PET-OMAD-S (machine-learned potential) run on AgCu3Ta6 (Amm2) finished: unit cell volume (20 atoms) = 316.1 Å³
LDA run on Al6P3AsSb2 (P3m1) finished: volume of the unit cell = 276.0 Å³, number of formula units Z = 1, volume per atom = 23.00 Å³